First-principles data

Crystal	Symmetry	Theory	Calculated onset above band gap [eV]	Onset of direct absorption at 10 per μm [eV]	Direct absorption at 589 nm [per μm]	Efficiency of an ideal solar cell 0.5 μm thick by direct absorption [%]
Cl7 Se1 Zr3	P3m1	r2SCAN+rVV10 shifted to the HSE06 gap	0.11	1.68	7.5	25.5
Cd2 Cs3 Rb1 Sn2	Pm	r2SCAN shifted to the HSE06 gap	0.10	1.52	39	18.9
B1 Br17 Cs4 Zr6	P-421m	r2SCAN+rVV10 shifted to the HSE06 gap	0.06	1.80	0.00	13.9
Pb4As2S6ICl	Pmn21	r2SCAN+rVV10 shifted to the HSE06 gap	0.26	3.09	0.00	8.0
Ba1 Cl4 Pu1	C2/c	r2SCAN+rVV10 shifted to the HSE06 gap	0.19	2.73	0.23	14.1
Ca5Cr3O13	P1	r2SCAN+U shifted to the HSE06 gap	0.00	1.37	1.1	30.4
Ac1 N3 Zn3	P63/m	r2SCAN shifted to the HSE06 gap	0.05	3.40	2.0	26.7
Ag2 Bi1 La1 S4	P2/m	r2SCAN shifted to the HSE06 gap	0.88	2.57	0.68	11.3